Computed values

ScZrGa2 [Amm2]
functional: r2SCAN meta-GGA
unit cell volume: 156.2 Å³
number of formula units Z: 2

rhombohedral BiCd2GaO6 [R3]
functional: DFT (PBEsol)
unit cell volume (hexagonal axes, 30 atoms): 366.9 Å³